Crystal, Symmetry, Method, Density of states at the Fermi energy [per eV per atom]
orthorhombic Ni3As2 (nickel arsenide), #72, r²SCAN, 0.45
Ag6TiF12, R-3, r²SCAN, 0.44
Sr2PdPtGa4, Amm2, r²SCAN, 0.44
NdZnIn, P63/mmc, r²SCAN, 0.47
CuMnSeS, R3m, r²SCAN, 0.49
orthorhombic intermetallic NiCu3, #65, r²SCAN, 0.47
Sc3Co8Zn, R3m, r²SCAN, 0.95
PdCu3Au3, R-3, r²SCAN, 0.29